Calculated properties

We ran r²SCAN+rVV10 on P63/mmc Ti(0001) on R3m GeTe(11-20) and found that its shortest distance across is 2.43 Å and its interface dipole is 0.54 eV. We ran r²SCAN+rVV10 on R-3m Bi4Se3(0001) on R-3c AlF3(0001) and found that its shortest distance across is 3.16 Å and its interface dipole is -0.338 eV. When P63/mmc Hf(0001) on P-43m Cu3VS4(110) is calculated with r²SCAN+rVV10, the shortest distance across is 2.42 Å and the interface dipole is -0.631 eV. We ran r²SCAN+rVV10 on chalcopyrite CuAlTe2(110)/cubic C(110) and found that its shortest distance across is 2.00 Å. When CrSi2-type NbGe2(0001)/SiO2(101) [I-42d] is calculated with r²SCAN+rVV10, the shortest distance across is 1.88 Å. When Fm-3m ErSb(100) on P4mm PbTiO3(210) is calculated with r²SCAN+rVV10, the shortest distance across is 2.25 Å and the interface dipole is 0.72 eV. When cubic ZrN(100)/β-Li3Sb(100) is calculated with r²SCAN+rVV10, the shortest distance across is 1.95 Å and the interface dipole is 0.32 eV. We ran r²SCAN+rVV10 on P63/mmc Ru(0001) on P213 OsSi(110) and found that its shortest distance across is 2.29 Å and its interface dipole is -0.27 eV. When SiO2(100) [P41212]/cubic SiGe(110) is calculated with r²SCAN+rVV10, the shortest distance across is 1.67 Å. We ran r²SCAN+rVV10 on α-Al(111)/cubic antiperovskite Sr3BiN(110) and found that its shortest distance across is 3.04 Å and its interface dipole is 2.11 eV. We ran r²SCAN+rVV10 on face-centered cubic Ag(100)/tetragonal FeF2(001) and found that its shortest distance across is 2.62 Å and its interface dipole is 0.65 eV. When monoclinic NbAs2(20-1)/scheelite HfGeO4(001) is calculated with r²SCAN+rVV10, the shortest distance across is 1.99 Å and the interface dipole is 0.534 eV. We ran r²SCAN+rVV10 on hexagonal AuSn(0001)/orthorhombic MoO3(100) and found that its shortest distance across is 2.10 Å and its interface dipole is -2.35 eV. When hexagonal TaB2(0001)/monoclinic Ta2O5(100) is calculated with r²SCAN+rVV10, the shortest distance across is 2.08 Å and the interface dipole is -0.01 eV. We ran r²SCAN+rVV10 on cubic AuZn(100)/orthorhombic NiSi(111) and found that its shortest distance across is 2.34 Å. We ran r²SCAN+rVV10 on I-42d SiO2(101) on P212121 As2O5(101), fit 2 and found that its shortest distance across is 1.68 Å. When face-centered cubic Ag(111)/cubic Rb2O(111) is calculated with r²SCAN+rVV10, the shortest distance across is 3.36 Å and the interface dipole is 2.87 eV. When hexagonal NiSb(10-10)/tetragonal NiF2(110) is calculated with r²SCAN+rVV10, the shortest distance across is 2.20 Å and the interface dipole is -1.15 eV. When orthorhombic HfSi2(010)/tetragonal SnO(001) is calculated with r²SCAN+rVV10, the shortest distance across is 2.87 Å and the interface dipole is -0.14 eV. We ran r²SCAN+rVV10 on P-3m1 Sc2C(0001) on Pnma LaAsTe(001) and found that its shortest distance across is 2.65 Å and its interface dipole is 0.74 eV. When cubic SrHg(110)/tetragonal NbP(001) is calculated with r²SCAN+rVV10, the shortest distance across is 2.90 Å. When CaF2-type NiSi2(110)/monoclinic La2Si2O7(011) is calculated with r²SCAN+rVV10, the shortest distance across is 1.70 Å and the interface dipole is 2.20 eV. We ran r²SCAN+rVV10 on P6/mmm LaCu2(10-11) on Pmc21 AlInN2(010) [wurtzite (10-10)] and found that its shortest distance across is 2.26 Å and its interface dipole is -1.11 eV. When P42/mnm MoO2(100) on I-42d CuGaS2(103) is calculated with r²SCAN+rVV10, the shortest distance across is 1.88 Å and the interface dipole is 0.36 eV.